trigonal GaCo3Mn2 (space group No. 164)
functional: r2SCAN
mean onsite force constant of the manganese atoms: 190 N/m
mean onsite force constant of the cobalt atoms: 173 N/m
mean onsite force constant of the gallium atoms: 165 N/m

monoclinic Nb2MnS6 (space group No. 12)
functional: r2SCAN+rVV10
mean onsite force constant of the manganese atoms: 185 N/m
mean onsite force constant of the niobium atoms: 277 N/m
mean onsite force constant of the sulfur atoms: 156 N/m

β-V2O5 (space group No. 11)
functional: r2SCAN+rVV10
mean onsite force constant of the vanadium atoms: 573 N/m
mean onsite force constant of the oxygen atoms: 264 N/m

triclinic AgCN4H4 (space group No. 2)
functional: r2SCAN+rVV10
mean onsite force constant of the silver atoms: 73 N/m
mean onsite force constant of the carbon atoms: 824 N/m
mean onsite force constant of the nitrogen atoms: 683 N/m
mean onsite force constant of the hydrogen atoms: 248 N/m

rhombohedral LaCaAsTe (space group No. 160)
functional: r2SCAN+rVV10
mean onsite force constant of the calcium atoms: 65 N/m
mean onsite force constant of the lanthanum atoms: 109 N/m
mean onsite force constant of the arsenic atoms: 94 N/m
mean onsite force constant of the tellurium atoms: 75 N/m

tetragonal PdHo2BaO5 (space group No. 127)
functional: r2SCAN
mean onsite force constant of the barium atoms: 98 N/m
mean onsite force constant of the holmium atoms: 220 N/m
mean onsite force constant of the palladium atoms: 406 N/m
mean onsite force constant of the oxygen atoms: 173 N/m

MnP-type PdSi (space group Pnma)
functional: r2SCAN
mean onsite force constant of the palladium atoms: 142 N/m
mean onsite force constant of the silicon atoms: 134 N/m

tetragonal SnZnCu2S4 (space group No. 112)
functional: r2SCAN
mean onsite force constant of the copper atoms: 61 N/m
mean onsite force constant of the zinc atoms: 103 N/m
mean onsite force constant of the tin atoms: 207 N/m
mean onsite force constant of the sulfur atoms: 147 N/m

fluorite-type TmH2
functional: r2SCAN
mean onsite force constant of the thulium atoms: 154 N/m
mean onsite force constant of the hydrogen atoms: 69 N/m

orthorhombic Ni4La3Ge4 (space group No. 71)
functional: r2SCAN
mean onsite force constant of the lanthanum atoms: 88 N/m
mean onsite force constant of the nickel atoms: 82 N/m
mean onsite force constant of the germanium atoms: 125 N/m

orthorhombic Cs2SO4 (space group No. 62)
functional: r2SCAN
mean onsite force constant of the cesium atoms: 36 N/m
mean onsite force constant of the sulfur atoms: 1201 N/m
mean onsite force constant of the oxygen atoms: 332 N/m